First-principles data

- half-Heusler DyNiSb: LDA+U volume of the unit cell (12 atoms) 238.6 Å³
- Pd$_{2}$V$_{3}$ (space group I4/mmm): DFT-PBEsol (remark: doubtful: it relaxed to a cell whose proportions differ from the given one's by over 8%) volume of the unit cell 136.0 Å³, number of formula units Z 2
- Ag$_{2}$FLiO$_{4}$S (space group P-42m): DFT (r2SCAN) volume of the unit cell 115.4 Å³, number of atoms in the cell 9
- ZnBiI (space group Cmcm): DFT (LDA) volume of the unit cell 409.6 Å³, number of atoms in the cell 12
- BiSe$_{6}$Sn$_{5}$ (space group P2$_{1}$/m): rev-vdW-DF2 volume of the unit cell 655.2 Å³, number of formula units Z 2
- Ge$_{4}$InNi$_{3}$Y$_{2}$ (space group P-4m2): DFT (r2SCAN) volume of the unit cell (10 atoms) 171.3 Å³
- CsAsF6 (space group R-3): DFT (LDA) volume of the unit cell (hexagonal axes) 354.2 Å³, number of atoms in the cell 24, volume per atom 14.76 Å³
- Fe$_{2}$Ni$_{5}$ (space group C2/c): MACE-MPA-0 (machine-learned potential) volume of the unit cell 313.6 Å³, number of formula units Z 4
- MnRh3Sb4 (space group P21/c): r2SCAN+rVV10 volume of the unit cell (Z = 2) 309.8 Å³
- BiSbSe4 (space group Cmmm): MACE-MPA-0 (machine-learned potential) volume of the unit cell (Z = 2) 370.4 Å³
- BrI$_{3}$Mg$_{2}$ (space group Pm): r2SCAN+rVV10 volume of the unit cell 195.5 Å³, number of formula units Z 1, volume per atom 32.58 Å³
- vacancy-ordered double perovskite Br$_{6}$Rb$_{2}$Te: rev-vdW-DF2 volume of the unit cell 1239 Å³, number of atoms in the cell 36
- PtZr2Se6 (space group P-31m): r2SCAN+rVV10 volume of the unit cell (Z = 1) 223.9 Å³
- AuH$_{5}$Rb$_{2}$ (space group I4mm): DFT (r2SCAN) volume of the unit cell (16 atoms) 316.6 Å³, volume per atom 19.79 Å³
- Ga$_{2}$LaPd$_{2}$ (space group P4/nmm): DFT (r2SCAN) volume of the unit cell 196.1 Å³, number of atoms in the cell 10
- Ag$_{4}$Sn (space group I4/m): r2SCAN+rVV10 volume of the unit cell 181.0 Å³, number of atoms in the cell 10
- Br$_{6}$Cs$_{2}$Pb (space group Fm-3m): r2SCAN+rVV10 volume of the unit cell 1287 Å³, number of atoms in the cell 36
- KRb2Sn2Cl8 (space group P-1, #2): DFT-PBEsol volume of the unit cell (Z = 1) 518.5 Å³
- Pd4Si3Ge (space group Pm): hybrid DFT (HSE06) volume of the unit cell (8 atoms) 119.6 Å³, volume per atom 14.95 Å³
- zinc-blende CZr: optB88-vdW volume of the unit cell 132.5 Å³, number of formula units Z 4
- Pb5STe4 (space group R3m): DFT (LDA) volume of the unit cell (hexagonal axes) 1174 Å³, number of formula units Z 3, volume per atom 39.13 Å³
- Co3O4 (space group Fd-3m): DFT-PBE (remark: doubtful) volume of the unit cell (56 atoms) 518.4 Å³
- FeNaO$_{4}$P (space group Pnma): r2SCAN+rVV10 volume of the unit cell (Z = 4) 304.6 Å³
- O$_{5}$VW (space group Amm2): HISS volume of the unit cell 172.3 Å³, number of atoms in the cell 14